First-principles data

* scheelite-type barium tungstate, point defect Vac_W: r2SCAN with HSE06 band edges E(3-/-) - E_VBM 3.78 eV, E_CBM - E(3-/-) 2.54 eV
* triclinic KScIn2I5Cl in P1: r2SCAN meta-GGA (remark: without LO-TO splitting) ω_max(Γ) 284 1/cm
* apatite-type Ba5Mn3O12F: r2SCAN+U shifted to the HSE06 gap static refractive index n(0) 1.89, ion-clamped dielectric constant 3.57, 589 nm refractive index 1.94, long-wavelength birefringence 0.004, birefringence at a wavelength of 589 nm 0.007, V-number 23
* cubic IrRhZnGa in F-43m, -1.5% (110) biaxial strain: optB86b-vdW mean density of states in a window of roughly ±0.2 eV centred on E_F 0.251 states/eV per atom, ⟨v_F⟩ 8.901 10⁵ m/s, strain-induced change in total energy 8.007 meV per atom, mean in-plane normal stress in the tension-positive convention -6.269 GPa
* tetragonal Mn2C in I4/mcm: MS1 mean density of states in a window of roughly ±0.2 eV centred on E_F 0.801 states/eV per atom, spin polarization around the Fermi energy 18.19 %, largest local magnetic moment (spin contribution) 1.203 μ_B
* rhombohedral Sc4Ni2PtCu in R-3m: r2SCAN meta-GGA V_zz(Ni) -0.25 ×10²¹ V/m², η of the EFG at Ni 0.00, Ni quadrupolar coupling constant C_Q (absolute value) 0.976 MHz, frequency of the uppermost Ni NQR line 0.488 MHz, V_zz(Cu) 0.43 ×10²¹ V/m², η of the EFG at Cu 0.00
* triclinic Ca3Al3N5 in P-1, absolute temperature 300 K: r2SCAN meta-GGA a-axis lattice thermal conductivity of a single 100 nm grain 4.0 W/m-K, lattice thermal conductivity along the b axis within a single 100 nm grain 3.3 W/m-K, lattice thermal conductivity κ_L of an individual 100 nm crystallite along the c axis 3.9 W/m-K
* Sc5PS4 in Immm: r2SCAN meta-GGA bulk modulus K 105 GPa